Zn3Be2Se3Te2 (R3m, No. 160), at p = 1 GPa by SOGGA → harmonic mean of the directional hole effective masses 0.290 m_e
LaPt4Cu (P-6m2) by r2SCAN → ratio of absorption cross-section to particle volume for a small sphere suspended in water at wavelengths of 400 to 700 nm 14 μm²/μm³, ratio of absorption cross-section to particle volume for a small sphere suspended in water at wavelengths of 700 to 1350 nm 4.2 μm²/μm³
Re2Ba6N6O (R-3, No. 148), biaxially strained by +0.8% in the (0001) plane by PET-OMat-S (machine-learned potential) → average volume per atom 23.2 Å³ per atom
Al4GaIn3N8 (P3m1, No. 156), neutral Ga self-interstitial (Ga_i), 48 atoms per supercell, pure elements as reference by r2SCAN+rVV10 → defect formation energy 5.44 eV
Ag2ScSi2 (I4/mmm, No. 139) by r2SCAN → ħω_p 4.15 eV, square root of the mean-square Fermi velocity 6.97 ×10⁵ m/s, ρλ 20.7 ×10⁻¹⁶ Ω m², lowest Drude plasma frequency 4.05 eV, Drude plasma energy (maximum over directions) 4.21 eV, ρλ along the most favorable axis 19.0 ×10⁻¹⁶ Ω m²
Mn4SiO7 (P63) by r2SCAN+U → net spin moment 0.00 μ_B/atom
CuSr2O2I (R-3m, No. 166) by r2SCAN → minimum Cu–O interatomic distance 1.79 Å, minimum Sr–O interatomic distance 2.44 Å, minimum Sr–I interatomic distance 3.47 Å
Al3GaAs2P2 (Pm, No. 6), [010] axis strained uniaxially by -4.5% by PBEsol → calculated electronic band gap 0.85 eV
Ga5RhZr3 (P-62m, No. 189) by r2SCAN → wavelength of the reflectance dip 420 nm, R_min at the reflectivity dip 49 %
W2SSeTe2 (P3m1), neutral S-on-Se antisite, 24-atom cell by evGW0@r2SCAN → calculated largest spacing between adjacent energy levels near the Fermi level 0.935 eV, calculated HOMO-LUMO gap 0.935 eV
PdCa4N2 (Cmcm, No. 63), N vacancy defect (VN), defect formation energy minimized over growth conditions by r2SCAN with HSE06 band edges (remark: further charges may be stable) → ΔH_f (E_F = E_VBM + E_g/2) 0.05 eV
NiSrBr6 (R-3m, No. 166), lattice parameters set to RaNiBr6 values by PBEsol (remark: without LO-TO splitting) → ω_max(Γ) 253 1/cm
WSeTe/ZrSSe heterobilayer by r2SCAN+rVV10 with HSE06 band edges (remark: unreliable, as it has next to no gap) → band offset CBM(WSeTe) − CBM(ZrSSe) 1.370 eV
Pb(111) with a CaAg(010) overlayer by r2SCAN+rVV10 → separation work 1.19 J m⁻², minimum atom–atom distance between film and substrate 2.91 Å, V_CPD -0.83 eV
Mn3AgO8 (C2/m, No. 12), calculated at 600 K by r2SCAN+U → lattice contribution to the thermal conductivity parallel to a 2.3 W/m·K, lattice thermal conductivity κ_l in the b direction 2.7 W/m·K, phonon thermal conductivity parallel to c 1.7 W/m·K
AgCuInGaTe4 (I-4), temperature: 900, bands: hse06, carriers: holes, doping: 19 by strained cells' stresses (r2SCAN+rVV10) → P-wave modulus M as provided to AMSET 77 GPa
BiBaBS4 (C2/m, No. 12) by r2SCAN → per-atom electron population of the occupied Ba(5p) states 6.0, Ba 5p-band center vs. VBM (occupied states) -12.02 eV, per-atom electron population of the occupied Bi(6s) states 1.9, Bi 6s-band center vs. VBM (occupied states) -9.82 eV, per-atom electron population of the occupied Bi(6p) states 2.2, per-atom electron population of the occupied B(2p) states 2.3
NpEr3K3S8 (R-3m, No. 166) by r2SCAN+rVV10 → hole eff. mass (ab plane) 6.3 m_e
junction between Ga0.375Al0.625N and Al0.75In0.25N (substrate: GaN(0001)) by HSE06 + spin-orbit coupling (remark: this method failed a lab check: barrier for holes) → band offset VBM(Al0.625Ga0.375N) − VBM(In0.25Al0.75N) -0.121 eV
Ga2Zn5Ag4 (P2/m, No. 10) by r2SCAN → colour parameter L* 90, CIE a* -1, b* (CIELAB color) 1, C* (CIELAB color) 2
Pd7Pt3Fe2 (C2/m, No. 12) by r2SCAN → longitudinal wave speed c_L in a polycrystal 4.686 km s⁻¹, polycrystalline transverse sound velocity 2.269 km s⁻¹, Θ_D (elastic) 310.3 K
SnSr2O4 (Cmce, No. 64), at p = 10 GPa by r2SCAN → softest optical mode frequency at q = 0 (negative if unstable) 53.75 1/cm
(10-2)-oriented beta-AgK2F4 surface, outermost layer K, subsurface F and F, from the bulk band edges by r2SCAN → surface ionization potential (IP) 5.36 eV
AlHf4GeN2 (P-6m2, No. 187) by r2SCAN → imaginary part of the dielectric constant due to interband transitions at 0.5 eV 48, imaginary part of the dielectric constant due to interband transitions at 0.75 eV 48, imaginary part of the dielectric constant due to interband transitions at 1 eV 34, imaginary part of the dielectric constant due to interband transitions at 1.25 eV 27, imaginary part of the dielectric constant due to interband transitions at 1.5 eV 24, imaginary part of the dielectric constant due to interband transitions at 2 eV 16